Computed values

- orthorhombic Au1 La1 O1 S1 (space group #67): DFT-r2SCAN unit cell volume 312.6 Å³, number of atoms in the cell 16
- monoclinic N6 Y5 Zr1 (space group #12): DFT-PBEsol unit cell volume (Z = 2) 330.2 Å³
- rhombohedral Ba1 Cd1 F4 (space group #166): revPBE+D3(BJ) unit cell volume (hexagonal axes) 310.0 Å³, number of atoms in the cell 18, volume per atom 17.22 Å³
- triclinic Br8 Fe7 O18 Sb10 (space group #2): r²SCAN+U+rVV10 unit cell volume 809.3 Å³, number of formula units Z 1, volume per atom 18.82 Å³
- orthorhombic B1 Cu1 Hf1 (space group #63): DFT-r2SCAN unit cell volume 148.4 Å³, number of atoms in the cell 12
- SnCGeSi5 (space group Pmm2): GFN1-xTB (tight binding) unit cell volume (8 atoms) 162.2 Å³
- cubic perovskite CsCaCl3: DFT-PBE unit cell volume (5 atoms) 163.2 Å³
- monoclinic Br1 Ca1 S2 Sb1 (space group #12): rev-vdW-DF2 unit cell volume 530.7 Å³, number of atoms in the cell 20
- tetragonal Mo1 Ta7 (space group #123): DFT-PBEsol unit cell volume 138.6 Å³, number of atoms in the cell 8
- MgGeO3 ilmenite: DFT-HSE06 unit cell volume (hexagonal axes) 289.9 Å³, number of formula units Z 6, volume per atom 9.664 Å³
- trigonal Hf3 S2 Te4 (space group #156): r²SCAN+rVV10 unit cell volume (Z = 1) 251.0 Å³
- cubic H3 In1 K1 (space group #221): DFT-PBEsol unit cell volume 73.40 Å³, number of formula units Z 1, volume per atom 14.68 Å³
- cubic Cu3 Ge1 (space group #221): DFT-r2SCAN unit cell volume 49.56 Å³, number of atoms in the cell 4
- monoclinic Cu1 In1 O8 W2 (space group #15): DFT-HSE06 unit cell volume 568.2 Å³, number of atoms in the cell 48
- monoclinic Hg1 S1 Se3 Zn3 (space group #6): Stillinger-Weber (force field) unit cell volume 186.2 Å³, number of atoms in the cell 8
- trigonal Mg1 Pb2 Se2 Te1 (space group #164): vdW-DF-C09 unit cell volume 167.6 Å³, number of atoms in the cell 6, volume per atom 27.94 Å³